* SrLaO2(O2) in Cm, (100) surface, ending in O over O, O and La, from the bulk band edges: DFT-r2SCAN E_vac − E_VBM 5.83 eV
* Sr3AlO4F in I4/mcm, (100) surface, ending in Sr over 2 O, from the bulk band edges: DFT-r2SCAN (remark: The ionisation energy lies outside the usual range, so it may be wrong; The electron affinity lies outside the usual range, so it may be wrong) E_vac − E_VBM 1.34 eV
* (001)-oriented monoclinic cesium aluminum telluride CsAlTe₂ surface in #15, 11.9 Å thick film: MS0 E_vac − E_VBM 5.07 eV
* monoclinic zirconium titanium iodide ZrTiI₄ in #8, free-standing 2D crystal, 2L: rVV10 (remark: doubtful) E_vac − E_VBM 4.21 eV
* (011)-oriented monoclinic strontium manganese oxide Sr₇Mn₄O₁₂ surface in #14, half a layer of O termination above O, from the bulk band edges: DFT-HSE06 E_vac − E_VBM 4.00 eV
* (100)-oriented triclinic C₁₀H₈CoN₈O₂ surface in #2, N termination above N and 2 C, from the bulk band edges: DFT-HSE06 E_vac − E_VBM 7.38 eV
* (110)-oriented orthorhombic calcium zinc oxide CaZnO₂ surface in #33, ZnO termination above ZnO, from the bulk band edges: DFT-HSE06 E_vac − E_VBM 7.49 eV
* (112̄0)-oriented hexagonal cesium neodymium oxide CsNdO₂ surface in #194, CsNdO₂ termination above CsNdO₂, from the bulk band edges: DFT-HSE06 (remark: 4f levels left out) E_vac − E_VBM 3.65 eV
* (010)-oriented monoclinic magnesium cadmium mercury sulfide Mg₂Cd₂HgS₅ surface in #8, 6.1 Å thick film: rSCAN E_vac − E_VBM 6.21 eV
* (0001)-oriented rhombohedral strontium bismuth selenide SrBi₂Se₄ surface in #166, Se termination above Bi, from the bulk band edges: DFT-HSE06 E_vac − E_VBM 6.09 eV
* (100)-oriented tetragonal SnCaO₂S surface in #99, CaO termination above SnOS, from the bulk band edges: DFT-r2SCAN E_vac − E_VBM 4.20 eV
* (112̄0)-oriented rhombohedral potassium tantalum oxide KTaO₃ surface in #148, 5.4 Å thick film: TM E_vac − E_VBM 5.80 eV